Computed values

When In2VCl2F2 (space group C2/m) is calculated with r²SCAN+U+rVV10, the quadrupole coupling size (V) is 2.79 MHz, the highest NQR line (V) is 0.598 MHz, the field gradient Vzz (Cl) is -2.52 ×10²¹ V/m², the field gradient's asymmetry (Cl) is 0.10, the quadrupole coupling size (Cl) is 4.98 MHz and the highest NQR line (Cl) is 2.50 MHz.

We ran DFT (r2SCAN) on aluminate sodalite Ca4Al6O12Te and found that its quadrupole coupling size (Al) is 3.77 MHz, its highest NQR line (Al) is 1.13 MHz, its field gradient Vzz (O) is 2.35 ×10²¹ V/m², its field gradient's asymmetry (O) is 0.49, its quadrupole coupling size (O) is 1.45 MHz and its highest NQR line (O) is 0.418 MHz.

We ran DFT (r2SCAN) on rhombohedral Sr2Pd3Ag (space group R-3m, no. 166) and found that its quadrupole coupling size (Pd) is 185 MHz, its highest NQR line (Pd) is 54.8 MHz, its field gradient Vzz (Ag) is -13.9 ×10²¹ V/m² and its field gradient's asymmetry (Ag) is 0.00.

When orthorhombic Pt3Ga2Sb (space group Cmcm, no. 63) is calculated with DFT (r2SCAN), the quadrupole coupling size (Sb) is 46.2 MHz and the highest NQR line (Sb) is 12.5 MHz.

When hexagonal Rb3IF8 (space group P63mc, no. 186) is calculated with DFT (r2SCAN), the quadrupole coupling size (I) is 114 MHz and the highest NQR line (I) is 34.3 MHz.

When tetragonal Sr2Mg3Au4Al (space group P-4m2, no. 115) is calculated with DFT (r2SCAN), the quadrupole coupling size (Al) is 4.54 MHz and the highest NQR line (Al) is 1.36 MHz.

When triclinic C19H18OS (space group P-1, no. 2) is calculated with r²SCAN+rVV10, the quadrupole coupling size (S) is 41.2 MHz and the highest NQR line (S) is 22.4 MHz.

When Na3MnCr2Se6 (space group C2/m) is calculated with DFT (r2SCAN), the quadrupole coupling size (Cr) is 3.18 MHz and the highest NQR line (Cr) is 1.68 MHz.

We ran DFT (r2SCAN) on Mn2Ni9Zn (space group P4/mmm) and found that its quadrupole coupling size (Zn) is 0.728 MHz and its highest NQR line (Zn) is 0.219 MHz.

We ran DFT (r2SCAN) on LaCuAg (space group C2/m) and found that its quadrupole coupling size (Cu) is 31.8 MHz, its highest NQR line (Cu) is 17.1 MHz, its field gradient Vzz (Ag) is -3.53 ×10²¹ V/m² and its field gradient's asymmetry (Ag) is 0.29.

We ran DFT (r2SCAN) on hexagonal ScTiCo (space group P-62m, no. 189) and found that its quadrupole coupling size (Ti) is 7.35 MHz and its highest NQR line (Ti) is 1.51 MHz.

When orthorhombic ZnCoPu2O8 (space group Cmmm, no. 65) is calculated with r²SCAN+U, the quadrupole coupling size (Co) is 93.7 MHz and the highest NQR line (Co) is 19.7 MHz.

We ran DFT (r2SCAN) on hexagonal SrCu2Au3 (space group P6/mmm, no. 191) and found that its quadrupole coupling size (Cu) is 19.4 MHz and its highest NQR line (Cu) is 9.68 MHz.

When tetragonal Sr2Ag3ZnIn4 (space group P-4m2, no. 115) is calculated with DFT (r2SCAN), the quadrupole coupling size (Zn) is 2.19 MHz and the highest NQR line (Zn) is 0.658 MHz.

When K2Na2Sm4Nb2O13 (space group C2/c) is calculated with DFT (r2SCAN), the quadrupole coupling size (Na) is 1.73 MHz, the highest NQR line (Na) is 0.866 MHz, the field gradient Vzz (Nb) is 9.00 ×10²¹ V/m², the field gradient's asymmetry (Nb) is 0.86, the quadrupole coupling size (Nb) is 69.7 MHz and the highest NQR line (Nb) is 10.9 MHz.

When tetragonal Cs2OsI2Cl4 (space group I4/mmm, no. 139) is calculated with r²SCAN+rVV10, the quadrupole coupling size (I) is 967 MHz, the highest NQR line (I) is 284 MHz, the field gradient Vzz (Cl) is 17.3 ×10²¹ V/m², the quadrupole coupling size (Cl) is 34.2 MHz and the highest NQR line (Cl) is 17.7 MHz.